Task: estimate the r²SCAN+rVV10 result for P-6m2 TaN(10-10) on Fd-3m ZnRh2O4(100) (remark: this method failed a lab check: work of separation).
Answer: work of separation (WoS) 2.36 J/m²

Task: estimate the r²SCAN+rVV10 result for the NbB(010)/Mg₃P₂(110) interface (remark: this method failed a lab check: work of separation).
Answer: work of separation (WoS) 2.54 J/m²

Q: What does r²SCAN+rVV10 give for the SrZn₂P₂(0001)/Ge(111) interface?
A: The work of separation (WoS) is 1.37 J/m², the shortest distance across the interface is 2.48 Å and the interface dipole is -0.286 eV.

Q: What does r²SCAN+rVV10 give for the CoAsS(100)/Ca₃Ti₂O₇(100) interface, coincidence cell 2?
A: The work of separation (WoS) is 0.701 J/m², the shortest distance across the interface is 1.89 Å and the interface dipole is 3.46 eV.

Q: What does r²SCAN+rVV10 give for R-3c Ga2O3(01-12) on F-43m AlP(110)?
A: The work of separation (WoS) is 1.44 J/m², the shortest distance across the interface is 1.70 Å and the interface dipole is -1.01 eV.

Q: What does r²SCAN+rVV10 give for the BeO(112̄0)/Mg₂Sn(110) interface?
A: The work of separation (WoS) is 0.354 J/m², the shortest distance across the interface is 2.32 Å and the interface dipole is -1.09 eV.

Task: estimate the r²SCAN+rVV10 result for the MgO₂H₂(0001)/MgF₂(101) interface.
Answer: work of separation (WoS) 0.276 J/m², shortest distance across the interface 1.85 Å and interface dipole -0.652 eV

Task: estimate the r²SCAN+rVV10 result for Pd-terminated PdCoO₂(0001) (delafossite structure) with a TiAl(101) overlayer (remark: this method failed its lab check).
Answer: interfacial cleavage energy 5.68 J/m², W_adh (upper limit 2 × metal surface energy) 4.09 J/m² and equilibrium contact angle 0 deg

Task: estimate the r²SCAN+rVV10 result for the PdCoO₂(0001)/Au(111) interface.
Answer: work of separation (WoS) 3.65 J/m², shortest distance across the interface 2.80 Å and work function of PdCoO₂ minus that of Au -0.97 eV

Q: What does r²SCAN+rVV10 give for the hexagonal C(0001)/Al(111) interface?
A: The work of separation (WoS) is 0.372 J/m², the shortest distance across the interface is 3.55 Å and the work function of C minus that of Al is 0.121 eV.

Task: estimate the r²SCAN+rVV10 result for the TiAlN₂(001) [rock salt (100)]/LaBr₃(101̄1) interface (remark: this method failed a lab check: work of separation).
Answer: work of separation (WoS) 0.58 J/m²

Q: What does r²SCAN+rVV10 give for the TaO₂(110)/ZnP₂(001) interface (remark: this method failed a lab check: work of separation)?
A: The work of separation (WoS) is 0.940 J/m².

Task: estimate the r²SCAN+rVV10 result for the WN(101̄2)/hexagonal CuAlO₂(101̄0) interface (remark: this method failed a lab check: work of separation).
Answer: work of separation (WoS) 2.45 J/m²

Task: estimate the r²SCAN+rVV10 result for the Sc₂Se₃(001)/cubic ZnS(110) interface.
Answer: work of separation (WoS) 1.09 J/m², shortest distance across the interface 2.44 Å and interface dipole -0.41 eV

Task: estimate the r²SCAN+rVV10 result for the InAs(110)/CuInO₂(011̄2) interface.
Answer: work of separation (WoS) 1.09 J/m², shortest distance across the interface 2.26 Å and interface dipole 0.247 eV

Task: estimate the r²SCAN+rVV10 result for P6/mmm YCo5(11-21) on Fm-3m TaN(100).
Answer: work of separation (WoS) 3.25 J/m², shortest distance across the interface 2.00 Å and work function of YCo₅ minus that of TaN 0.98 eV